We ran r²SCAN on BaGePPt₃ in Cmcm and found that its energy above the convex hull is 62 meV/atom, its cohesive energy of the solid is 5.20 eV per atom, its total density of states (TDOS) at EF is 0.35 per eV per atom, its Sommerfeld constant without mass enhancement is 4.98 mJ/(mol K²), its D_calc is 10.4 g/cm3 and its E_form (SOC) is -0.763 eV per atom.

We ran r²SCAN on BeS₂Zn in P3m1 and found that its constant-volume heat capacity at 50 K is 13.6 J/(mol K), its constant-volume heat capacity at 100 K is 36.0 J/(mol K), its constant-volume heat capacity at 200 K is 68.4 J/(mol K), its constant-volume heat capacity at 298 K is 82.8 J/(mol K), its constant-volume heat capacity at 600 K is 94.8 J/(mol K) and its constant-volume heat capacity at 1000 K is 98.0 J/(mol K).

When Ga₄IrLaRh₂ in R3̄m is calculated with r²SCAN, the energy above the convex hull is 96 meV/atom, the cohesive energy of the solid is 4.86 eV per atom, the total density of states (TDOS) at EF is 0.30 per eV per atom, the Sommerfeld constant without mass enhancement is 5.68 mJ/(mol K²), the D_calc is 9.73 g/cm3 and the E_form (SOC) is -0.696 eV per atom.

We ran r²SCAN on Fe₅MoTi₆ in Cmmm and found that its energy above the convex hull is 50 meV/atom, its cohesive energy of the solid is 4.92 eV per atom, its total density of states (TDOS) at EF is 0.64 per eV per atom, its Sommerfeld constant without mass enhancement is 18.1 mJ/(mol K²) and its D_calc is 6.64 g/cm3.